Calculated properties

MnSc3Se6 [R-3, rhombohedral] was studied in r²SCAN, where its total magnetic moment per atom equals 0.40 μB per atom. Within r²SCAN, MnMo2S4 [C2/m] is found to have a b-axis electron effective mass of 0.87 m_e, a me* (4° from c*) of 7.7 m_e and an electron effective mass me* at 4° from a of 12 m_e. Within rMS-RPBEl, a (110)-oriented LiMgPtSb surface [F-43m, cubic] (4.6 Å slab) is found to have a DOS within ~0.2 eV of EF of 0.325 states/eV per atom. Mo2NPtW [P4/mmm, tetragonal] was studied in r²SCAN, where its principal EFG component Vzz at the N site equals -0.35 ×10²¹ V/m², its N-site field-gradient asymmetry parameter equals 0.00, its abs(CQ) for N equals 0.174 MHz and its position of the highest-frequency peak in the nitrogen NQR spectrum equals 0.131 MHz. Within r²SCAN+U, La3O7W [P2_1/m, monoclinic] is found to have a volume of 14.9 Å3/atom. Within r²SCAN, Ca4Al6O13 [I-43m] is found to have a dω/dP of the highest-frequency phonon of 6.0 cm-1/GPa, a Grüneisen parameter of the highest-frequency mode of 0.70, a minimum phonon Gruneisen parameter with a low-frequency cutoff of 50 cm-1 of -9.9 and a K of 101 GPa. CoCuTi [Cmcm, orthorhombic] was studied in r²SCAN (remark: metallic, and in good metals electrons carry most of the heat), where its B/G equals 2.33, its vl equals 5.77 km s⁻¹, its transverse sound velocity equals 3.02 km s⁻¹, its average elastic wave velocity vm equals 3.37 km s⁻¹, its Debye temperature equals 432 K and its κL,min equals 1.2 W/mK. Within r²SCAN, LaSbO4 [C2/c] (at 300 K) is found to have a cutoff frequency for 50% of the phonon heat transport in 100 nm grains of 82 cm^-1 and a cutoff frequency for 90% of the phonon heat transport in 100 nm grains of 290 cm^-1.